Computed values

Na2TaBiO6 (R3) | r²SCAN | frequency of the lowest Γ-point optical mode (negative values denote imaginary frequencies): 61.10 1/cm | direction-averaged optical dielectric constant: 5.096 | long-wavelength index of refraction (isotropic average): 2.257 | ne − no: 0.027
Ga2Al3As2Sb3 (R3m), at p = 1.5 GPa | PET-OMAD-S+D3(BJ) (machine-learned potential) | frequency of the lowest Γ-point optical mode (negative values denote imaginary frequencies): 32.13 1/cm
Mo2Ge3 (I4/mmm) | PET-OMat-S (machine-learned potential) | frequency of the lowest Γ-point optical mode (negative values denote imaginary frequencies): 92.89 1/cm
NbCuNi6 (Cmmm), -2% biaxial strain in the (001) plane | PET-OMAD-S (machine-learned potential) | frequency of the lowest Γ-point optical mode (negative values denote imaginary frequencies): 119.7 1/cm
Sc2GaP (Cmcm), -0.5% equibiaxial strain in (001) | MACE-MPA-0 (machine-learned potential) | frequency of the lowest Γ-point optical mode (negative values denote imaginary frequencies): 79.47 1/cm
Sr2TiIrO6 (C2/m) | MACE-MPA-0 (machine-learned potential) | frequency of the lowest Γ-point optical mode (negative values denote imaginary frequencies): 42.01 1/cm
Mg5S3Se2 (Cm) | GGA-PBEsol | frequency of the lowest Γ-point optical mode (negative values denote imaginary frequencies): 62.55 1/cm | direction-averaged optical dielectric constant: 4.410 | long-wavelength index of refraction (isotropic average): 2.100
CrFe4Co (F-43m) | PET-OMat-S (machine-learned potential) | frequency of the lowest Γ-point optical mode (negative values denote imaginary frequencies): 70.91 1/cm